Simulation summary

With r2SCAN, we obtain for orthorhombic LuCo5P3 [Pnma] a mean Bader basin volume (Lu) of 12.5 Å³, a mean Bader basin volume (Co) of 10.4 Å³ and a mean Bader basin volume (P) of 13.9 Å³. Calculations on the AgMg(110)/magnesium oxide (110) interface with r2SCAN+rVV10 yield a spacing of 2.24 Å. Calculations on rhombohedral Yb6NpO12 [R-3] with r2SCAN+U yield a sizes of spin moments (with spin-orbit coupling, Yb) of 0.84 μB, a sizes of spin moments (with spin-orbit coupling, Np) of 0.97 μB and a net spin moment (with spin-orbit coupling) of 6.44 μB per formula unit. With r2SCAN, we obtain for the (130) surface of orthorhombic Rh8Zn5B4 [Cmmm] a surface energy of 1.9 J/m². With WC, we obtain for γ′-Ni3Al [Pm-3m] (-0.8% biaxial strain in the (001) plane) a magnetic moment of 0.1 μB per atom. In the lab, unstrained Ni3Al (L12, Pm-3m) shows a saturation moment per atom of 0.0575 μB. Calculations on niobium arsenide (103) (I41md) on an antimony(0001) (R-3m) substrate with r2SCAN+rVV10 yield a work of separation of 0.72 J/m², a shortest distance across of 2.77 Å and a contact potential of 0.66 eV. Calculations on CuPtF6 [P-1] with r2SCAN and HSE06 yield an electronic permittivity of 2.95, an ionic permittivity of 2.08, a refractive index of 1.72, a birefringence of 0.048, a reflectance below the gap of 0.070 and an electronic polarisability of 9.09 Å³ per formula unit. With r2SCAN+rVV10, we obtain for Na3Bi2UTe6 [C2/m] an electrons per atom (filled shells, Bi 6s) of 2.0, a band centre from the valence band top (filled shells, Bi 6s) of -11.50 eV, an electrons per atom (filled shells, Bi 6p) of 2.5, an electrons per atom (filled shells, U 6d) of 2.0, an electrons per atom (filled shells, U 5f) of 3.2 and a band centre from the valence band top (filled shells, U 5f) of -0.15 eV. With G₀W₀@r2SCAN, we obtain for monoclinic BiFeO4 [P2/c] (start: r²SCAN) a splitting of the conduction edge between the spins by G0W0 from r2SCAN of 0.00 eV and a splitting of the valence edge between the spins by G0W0 from r2SCAN of 0.00 eV. Calculations on monoclinic Na3PaV2Te6 [C2/m] with r2SCAN+rVV10 yield an energy above hull of 0.0 meV/atom, a cohesive energy of 3.90 eV/atom, a density of 5.77 g/cm³ and a formation energy with spin-orbit coupling of -0.969 eV/atom. Calculations on tetragonal PdPt2Al2 [P4/mbm] with r2SCAN yield an electrons per atom (filled shells, Pd 4d) of 9.4, a band centre from the Fermi level (filled shells, Pd 4d) of -2.44 eV, an electrons per atom (filled shells, Pt 5d) of 9.1, a band centre from the Fermi level (filled shells, Pt 5d) of -4.17 eV, an electrons per atom (filled shells, Al 3p) of 2.2 and a band centre from the Fermi level (filled shells, Al 3p) of -4.60 eV. Calculations on monoclinic Tl2Np2HfS6 [C2/m] with r2SCAN+rVV10 yield an electron mass (along b) of 0.60 m_e, an electron mass (at 3° from a) of 1.5 m_e and an electron mass (at 3° from the normal to the ab plane) of 3.0 m_e. Calculations on hole carriers in monoclinic Mg2Ge3O8 [C2/m] with HSE06 + SOC yield a Seebeck coefficient at 600 K (doping 1e+18 per cm³) of 853 μV/K, a Seebeck coefficient at 600 K (doping 1e+19 per cm³) of 655 μV/K, a Seebeck coefficient at 600 K (doping 1e+20 per cm³) of 457 μV/K and a Seebeck coefficient at 600 K (doping 1e+21 per cm³) of 260 μV/K. With r2SCAN, we obtain for cubic Ti4Tc2O [Fd-3m] a formation energy of -1.0 eV per atom. Calculations on trigonal Ru3Ag2Ni7 [P3m1] with SevenNet-0 (machine-learned potential) yield a bulk modulus of 197 GPa. Calculations on orthorhombic K2Np2Se5 [Cmce] with r2SCAN+rVV10 yield a volume of 28 Å³ per atom. With r2SCAN, we obtain for tetragonal CaNiPtSi2 [I-4m2] a colour CIELAB (L*) of 73, a colour CIELAB (a*) of 6, a colour CIELAB (b*) of 10 and a colour CIELAB (C*) of 12. Calculations on monoclinic Ba2Mg4SbAsBi2 [Cm] with GAM (remark: doubtful: the gap is so narrow that the bands may be inverted) yield a hole mass (harmonic mean over directions) of 0.107 m_e. Calculations on monoclinic SrAg(SeO3)2 [C2/c] with r2SCAN yield a bulk over shear modulus of 2.59, a longitudinal sound speed of 3.94 km/s, a transverse sound speed of 1.99 km/s, a mean sound speed of 2.23 km/s, a Debye temperature of 261 K and a minimum lattice thermal conductivity of 0.68 W/(m K). With r2SCAN+rVV10, we obtain for PrPt2(110) (Fd-3m) on a copper aluminum diselenide (110) (I-42d) substrate a shortest distance across of 2.46 Å and an interface dipole of -1.79 eV. With r2SCAN, we obtain for triclinic Co2NiIr2 [P-1] a states at the Fermi level of 0.96 per eV per atom. With MACE-MPA-0 (machine-learned potential), we obtain for rhombohedral W3Co3Al2 [R32] a shear modulus (Hill average) of 27.57 GPa, a Young's modulus (Hill average) of 79.56 GPa, an elastic constant C11 of 283.0 GPa, an elastic constant C12 of 229.0 GPa, an elastic constant C13 of 182.5 GPa and an elastic constant C33 of 340.4 GPa. Calculations on tetragonal Rh2VSn [I4/mmm] with r2SCAN+D3 yield a formation energy of -0.5 eV per atom. With r2SCAN+rVV10, we obtain for tetragonal La8SiBi5 [I-4] a bulk modulus of 49 GPa.